Simulation summary

formula  symmetry  theory  real part ε1 of the complex permittivity for 633 nm light  ε″(633 nm)
orthorhombic Y2Pt8P (yttrium platinum phosphide)  Amm2, orthorhombic  r2SCAN meta-GGA  -6.3  24